crystal	symmetry	case	theory	lattice heat conductivity [W/(m K)]	lattice thermal conductivity κ_pure of isotopically pure material [W/(m K)]	phonon thermal conductivity κ_ph in grains of size 100 nm [W/(m K)]	thermal diffusivity α (lattice only) [mm²/s]	ρc_v [MJ/(m³ K)]	anharmonic phonon linewidth as a percentage of phonon frequency (weighted by heat capacity)
monoclinic Mn5CrO8	C2/m, No. 12	evaluated at temperature T = 600 K	r2SCAN+U	6.0	6.0	4.5	1.7	3.47	3.4
monoclinic KLiSi2O5	P2_1, No. 4	evaluated at temperature T = 300 K	r2SCAN	2.5	2.5	2.2	1.2	2.10	2.7
monoclinic SrAl4O7	C2/c, No. 15	evaluated at temperature T = 600 K	r2SCAN	4.5	4.5	3.6	1.6	2.80	2.4
CuZnGaSe3	Cm	at 600 K	r2SCAN	3.6	3.6	2.1	1.9	1.84	4.5